According to mBJ, the neutral V_Ge defect in ordered Ge1.5Si1.5N4 [R3] (28-atom cell) has a net spin moment of the cell of 4 μB and a largest spin moment on one atom of 0.593 μB.

At the PBEsol level, the Si_P defect (next to 4 Ga) in ordered Ga0.75Al0.25P [P-4m2] (1 in 16) (remark: doubtful) shows a net spin moment of the cell of 0.252 μB and a largest spin moment on one atom of 0.037 μB.